Simulation summary

Ni2LaH5 (Cmm2) by r2SCAN meta-GGA => cell volume V 149.9 Å³, number of atoms in the cell 16